Within r2SCAN+rVV10 with HSE06 band edges, P63/mmc RhTe(10-10) on Pnma ScAlO3(100) (remark: this method failed a lab check: a barrier's change between two metals on one substrate) is found to have an electron barrier of 3.53 eV and a hole barrier of 3.00 eV. single-layer α-In₂Se₃ (octahedral In down) supported on Ru(0001) was studied in r2SCAN+rVV10 with HSE06 band edges (remark: the sheet didn't stay whole; this method failed a lab check: a barrier's change between two contacts, against spectra), where its electron barrier equals -0.319 eV and its hole barrier equals 1.86 eV. the hexagonal Hf₃Al₃C₅(0001)/tetragonal TeO₂(101) interface was studied in r2SCAN+rVV10 with HSE06 band edges (remark: this method failed a lab check: a barrier's change between two metals on one substrate), where its electron barrier equals 0.67 eV and its hole barrier equals 3.46 eV. the oP₁₀-CrB₄(101)/scheelite-type SrZnF₄(001) interface was studied in r2SCAN+rVV10 with HSE06 band edges (remark: this method failed a lab check: a barrier's change between two metals on one substrate), where its electron barrier equals 2.23 eV and its hole barrier equals 5.42 eV. Fd-3m NdPt2(111) on P-3m1 ZrSe2(0001) was studied in r2SCAN+rVV10 with HSE06 band edges (remark: this method failed a lab check: a barrier's change between two metals on one substrate; 4f levels left out), where its electron barrier equals 0.155 eV and its hole barrier equals 0.690 eV. Within HSE, the interface of ZrB2(0001) on GaN(0001) (remark: the cell has a built-in field; an idealized interface; the same calculation in r2SCAN failed its lab check on Si and Ge) is found to have an electron barrier of 1.53 eV and a hole barrier of 1.67 eV. PtSn on AlP(110) was studied in r2SCAN with HSE06 band edges (remark: this method failed its lab check), where its electron barrier equals 0.89 eV and its hole barrier equals 1.37 eV. single-layer MoSSe (S side down) supported on Ti₂CCl₂ was studied in r2SCAN+rVV10 with HSE06 band edges (remark: this method failed a lab check: a barrier's change between two contacts, against spectra), where its electron barrier equals 0.348 eV and its hole barrier equals 1.60 eV.